When CaLaAuGa (space group F-43m) is calculated with PET-OMAD-S (machine-learned potential), the lowest optical phonon at the zone centre (negative if imaginary) is 61.41 cm⁻¹.